Calculated properties

Within r2SCAN meta-GGA, Y$_4$BiO$_4$Te in P4/mmm is found to have a cell volume V (Z = 1) of 197.2 Å³ and a volume per atom of 19.72 Å³.
Within r2SCAN meta-GGA, VBO4 in C2221 is found to have a cell volume V of 329.5 Å³ and a number of atoms in the cell of 24.
Ta4Pt3Ni9 in P-6m2 was studied in DFT (PBE), where its cell volume V equals 214.1 Å³ and its number of formula units Z equals 1.
ScAuZnAl in F$\bar{4}$3m was studied in PBEsol+SOC, where its cell volume V (Z = 4) equals 263.9 Å³.
Within r2SCAN meta-GGA, MnCoRh$_6$ in P4/mmm is found to have a cell volume V of 107.4 Å³ and a number of formula units Z of 1.
RbLiZrF$_6$ in P312 was studied in HSE06 hybrid DFT, where its cell volume V (9 atoms) equals 158.7 Å³.
Within r2SCAN meta-GGA, trigonal barium silicide is found to have a cell volume V (3 atoms) of 76.67 Å³.
Within mBEEF, NaIr3B in P6/mmm is found to have a cell volume V of 136.8 Å³, a number of formula units Z of 2 and a volume per atom of 13.68 Å³.
Zr$_3$Ti$_2$N$_5$ in C2/m was studied in DFT (PBEsol), where its cell volume V equals 217.7 Å³ and its number of formula units Z equals 2.
Within PET-OMat-S (machine-learned potential), Ti$_3$Mo$_3$Sb$_2$ in R32 is found to have a cell volume V (hexagonal axes, Z = 3) of 406.2 Å³ and a volume per atom of 16.92 Å³.
Within optPBE-vdW, NbSi in P2$_1$3 is found to have a cell volume V (Z = 4) of 130.6 Å³ and a volume per atom of 16.33 Å³.
Within PET-OMat-S (machine-learned potential), La2MoSbSe2 in P-4m2 is found to have a cell volume V (6 atoms) of 162.8 Å³.
Within MACE-MPA-0 (machine-learned potential), LaScO3 in Imma is found to have a cell volume V of 270.5 Å³ and a number of formula units Z of 4.
Within DFT (PBEsol), CoAlRuCu in I4/mmm is found to have a cell volume V (Z = 4) of 195.0 Å³.
BaHI$_2$ in C2/m was studied in r2SCAN+rVV10, where its cell volume V (16 atoms) equals 618.1 Å³.
Within SevenNet-0 (machine-learned potential), SnSiO4 in I-4 is found to have a cell volume V of 228.2 Å³ and a number of formula units Z of 2.